{"compound": "Ba3TiMo2O9", "space_group": "C2", "method": "r2SCAN+U and PBEsol+U", "remark": "signs depend on the cell's orientation", "piezoelectric charge coefficient d14 [pC/N]": 3.5, "piezoelectric charge coefficient d16 [pC/N]": -4.1, "piezoelectric charge coefficient d21 [pC/N]": -0.6, "piezoelectric charge coefficient d22 [pC/N]": -3.2, "piezoelectric charge coefficient d23 [pC/N]": -0.7, "piezoelectric charge coefficient d25 [pC/N]": 2.8}
{"compound": "BaCu2SiSeS3", "space_group": "P1", "method": "DFT (r2SCAN)", "remark": "signs depend on the cell's orientation", "piezoelectric charge coefficient d31 [pC/N]": 8.3, "piezoelectric charge coefficient d32 [pC/N]": -7.5, "piezoelectric charge coefficient d33 [pC/N]": 0.1, "piezoelectric charge coefficient d34 [pC/N]": -7.7, "piezoelectric charge coefficient d35 [pC/N]": 3.9, "piezoelectric charge coefficient d36 [pC/N]": 7.7}
{"compound": "BaMnF4", "space_group": "Cmc21", "method": "PBEsol+U", "remark": "signs depend on the cell's orientation", "piezoelectric charge coefficient d15 [pC/N]": -0.1, "piezoelectric charge coefficient d24 [pC/N]": 22.0, "piezoelectric charge coefficient d31 [pC/N]": 4.8, "piezoelectric charge coefficient d32 [pC/N]": 4.2, "piezoelectric charge coefficient d33 [pC/N]": -13.5}
{"compound": "CaGe2VO7", "space_group": "C2", "method": "r2SCAN+U and HSE06", "remark": "signs depend on the cell's orientation", "piezoelectric charge coefficient d14 [pC/N]": 28.5, "piezoelectric charge coefficient d16 [pC/N]": -7.6, "piezoelectric charge coefficient d21 [pC/N]": 2.0, "piezoelectric charge coefficient d22 [pC/N]": -3.5, "piezoelectric charge coefficient d23 [pC/N]": -2.3, "piezoelectric charge coefficient d25 [pC/N]": 4.9}
{"compound": "CaLaCrSnO6", "space_group": "Pc", "method": "r2SCAN+U and HSE06", "remark": "signs depend on the cell's orientation", "piezoelectric charge coefficient d31 [pC/N]": 0.2, "piezoelectric charge coefficient d32 [pC/N]": -0.1, "piezoelectric charge coefficient d33 [pC/N]": 0.0, "piezoelectric charge coefficient d35 [pC/N]": 1.3}
{"compound": "beta-SnB4O7", "method": "DFT (r2SCAN)", "remark": "signs depend on the cell's orientation", "piezoelectric charge coefficient d15 [pC/N]": 3.4, "piezoelectric charge coefficient d24 [pC/N]": 15.9, "piezoelectric charge coefficient d31 [pC/N]": 0.6, "piezoelectric charge coefficient d32 [pC/N]": 2.8, "piezoelectric charge coefficient d33 [pC/N]": 1.0}
{"compound": "LiIO3", "space_group": "P63", "method": "DFT (r2SCAN)", "remark": "signs depend on the cell's orientation", "piezoelectric charge coefficient d14 [pC/N]": 2.0, "piezoelectric charge coefficient d15 [pC/N]": 55.8, "piezoelectric charge coefficient d31 [pC/N]": 5.4, "piezoelectric charge coefficient d33 [pC/N]": 17.5, "experiment": "piezoelectric coefficient d15 55.5 pC/N (α, single crystal), piezoelectric coefficient d31 3.5 pC/N (α, single crystal), piezoelectric coefficient d33 48.5 pC/N (α, single crystal)"}
{"compound": "RhSbSe", "space_group": "P213", "method": "DFT (r2SCAN)", "remark": "signs depend on the cell's orientation", "piezoelectric charge coefficient d14 [pC/N]": -2.3}